Computed values

## GaInCu2Ti2 (space group P-6m2), fixed Ti2Pd2InGa cell
DFT (PBEsol) results
product of resistivity and electron mean free path along the c direction: 5.257 10⁻¹⁶ Ω m²

## Au3YB2 (space group P6/mmm), fixed YIr3B2 cell
r2SCAN meta-GGA results
product of resistivity and electron mean free path along the c direction: 7.219 10⁻¹⁶ Ω m²